First-principles data

[r2SCAN meta-GGA] Y4Rh2Ir (space group R-3m): plasma energy = 3.60 eV, √⟨v_F²⟩ = 4.67 ×10⁵ m/s, electrical resistivity times electron MFP = 18.2 ×10⁻¹⁶ Ω m², lowest Drude plasma frequency = 3.55 eV, maximum plasma energy ħω_p = 3.62 eV, ρλ product along the best axis = 18.0 ×10⁻¹⁶ Ω m²
[r2SCAN meta-GGA] Zn2GaPN4 (space group I-4, No. 82): maximum Pockels coefficient r_max = 0.71 pm/V, largest product of the cubed refractive index and the Pockels coefficient = 8.22 pm/V, largest electro-optic n³r normalised to the permittivity along the field = 0.82 pm/V